DFT results

When K₃SbTe₃ (space group P2₁3) is calculated with r2SCAN, the total magnetic moment per formula unit is 0.00 μB.
We ran PBEsol on antiperovskite Mn₃GaC and found that its net magnetic moment is 3.86 μB/formula unit.
We ran r2SCAN on CoSn (space group P213) and found that its total spin moment is 1.0 μB/formula unit.
We ran r2SCAN+rVV10 on the zirconium tungsten selenide Zr₂WSe₇ (space group C2) and found that its magnetic moment is 0.00 μB/formula unit.